DFT results

compound, symmetry, case, method, result
Zr2Ni2In, P4/mbm, -, r2SCAN, 11 component of the elastic stiffness tensor in Voigt notation 215 GPa; 12 component of the elastic stiffness tensor in Voigt notation 105 GPa; 13 component of the elastic stiffness tensor in Voigt notation 101 GPa; 33 component of the elastic stiffness tensor in Voigt notation 208 GPa; 44 component of the elastic stiffness tensor in Voigt notation 68.3 GPa; 66 component of the elastic stiffness tensor in Voigt notation 74.4 GPa
SrN2, I4/mmm, "(110) surface, SrN2-terminated, with SrN2 beneath", r2SCAN, half the trace of the surface stress tensor (tensile positive) 0.9 N/m
cuprite Cu2O, -, "(311) surface, film thickness 3.8 Å", MACE-MPA-0 (machine-learned potential), surface energy per unit area 0.78 J/m2
Fr3LaBi2O6, P-3m1, -, r2SCAN+rVV10, mean atomic volume 24.4 Å³ per atom